Calculated properties

Within r²SCAN, ordered SrS0.5Se0.5 (R3m, No. 160) is found to have an energy per atom referenced to the P4/mmm structure of 85.89 meV atom⁻¹.